monoclinic RbTl2F3 (C2/c) by r2SCAN+rVV10 → magnetic moment per formula unit 0.00 μB
TlNpSnCl6 (P-31c) by r2SCAN+rVV10 → net moment 0.00 μB/formula unit
full-Heusler Co2MnGa by DFT (LDA) → magnetic moment 4.03 μB/formula unit
orthorhombic ThUB8 (Cmmm) by DFT-PBE → magnetic moment 0.00 μB per formula unit